Q: What does r2SCAN+rVV10 give for cinnabar (mercury(II) sulfide)?
A: The unit cell volume is 142.9 Å³ and the number of atoms in the cell is 6.